Calculated properties

We ran r2SCAN on YThFeCo3Al2 (Pmma, No. 51) and found that its volume of the conventional unit cell (Z = 2) is 280.3 Å³ and its volume per atom is 17.52 Å³.